Crystal  Space group  Method  Magnetic moment [μB/formula unit]
Na<sub>7</sub>Re<sub>2</sub>N<sub>7</sub>  P1  r²SCAN  0.00
LaNi<sub>2</sub>Ge<sub>2</sub>  I4/mmm  r²SCAN  0.00